When Mn3Cr5Fe3Si5 [R3m] is calculated with PBEsol (remark: doubtful), the unit cell volume (hexagonal axes, 48 atoms) is 529.9 Å³ and the volume per atom is 11.04 Å³.

We ran r²SCAN+rVV10 on gamma-germanium(IV) nitride and found that its unit cell volume is 551.6 Å³ and its number of atoms in the cell is 56.

When BaAgO2 [Cmcm] is calculated with r²SCAN+D3(BJ), the unit cell volume (16 atoms) is 283.1 Å³.

When Mg7SCl12 [R-3, No. 148] is calculated with r2SCAN, the unit cell volume (hexagonal axes) is 1319 Å³, the number of atoms in the cell is 60 and the volume per atom is 21.98 Å³.

When Cs2TiBrI5 [I4mm, No. 107] is calculated with PET-OMAD-S (machine-learned potential), the unit cell volume (18 atoms) is 707.5 Å³.

We ran r2SCAN on LaAl2Ge2 [I4/mmm] and found that its unit cell volume (Z = 2) is 206.0 Å³.

When MgPt2Ni [C2/m] is calculated with SOGGA, the unit cell volume (Z = 2) is 109.8 Å³.

When Si3Ge2Sn [Imm2, No. 44] is calculated with PBE, the unit cell volume (12 atoms) is 288.2 Å³.

We ran SevenNet-l3i5 (machine-learned potential) on NbMoGe2Si2 [Amm2, No. 38] and found that its unit cell volume is 179.0 Å³ and its number of formula units Z is 2.

We ran LDA on ordered IrGe0.25Si0.75 [R3, No. 146] and found that its unit cell volume (hexagonal axes, 24 atoms) is 321.6 Å³.

We ran GFN1-xTB (tight binding) on ordered Sn0.1Si0.9 [Imm2, No. 44] and found that its unit cell volume (20 atoms) is 454.8 Å³.

When GaSnBi [I4mm] is calculated with r²SCAN+rVV10, the unit cell volume (Z = 2) is 152.0 Å³.

We ran optB88-vdW on LaCo4Al3 [R-3m, No. 166] and found that its unit cell volume (hexagonal axes) is 355.0 Å³ and its number of formula units Z is 3.

We ran PBE on WSiC2 [P3m1, No. 156] and found that its unit cell volume is 93.70 Å³ and its number of atoms in the cell is 8.

We ran PBEsol on C15 ScFe2 and found that its unit cell volume is 320.1 Å³ and its number of formula units Z is 8.

We ran r2SCAN on beta-magnesium diphosphate and found that its unit cell volume (Z = 2) is 233.4 Å³ and its volume per atom is 10.61 Å³.

When Y2HPO2 [Cmcm, No. 63] is calculated with r²SCAN+D4, the unit cell volume (24 atoms) is 347.3 Å³.

When lithium selenide (Li2Se) [Fdd2, No. 43] is calculated with r2SCAN, the unit cell volume is 420.8 Å³ and the number of formula units Z is 8.

When Y2ScNiZn2 [P2/m, No. 10] is calculated with MACE-MPA-0 (machine-learned potential), the unit cell volume is 122.3 Å³, the number of formula units Z is 1 and the volume per atom is 20.39 Å³.

We ran r²SCAN+rVV10 on PbSb2S4 [R-3m] and found that its unit cell volume (hexagonal axes) is 521.1 Å³ and its number of atoms in the cell is 21.

We ran WC on CdHgSiSe4 [I-4, No. 82] and found that its unit cell volume (Z = 2) is 347.6 Å³.

When LuYFe4 [F-43m, No. 216] is calculated with PBEsol, the unit cell volume (Z = 4) is 352.9 Å³.

When Cd3Hg2Te5 [R3m, No. 160] is calculated with PBEsol+D3(BJ), the unit cell volume (hexagonal axes) is 994.5 Å³, the number of formula units Z is 3 and the volume per atom is 33.15 Å³.

When Sr2ZnS3 [Pnma, No. 62] is calculated with PET-OMAD-S (machine-learned potential), the unit cell volume (24 atoms) is 546.4 Å³.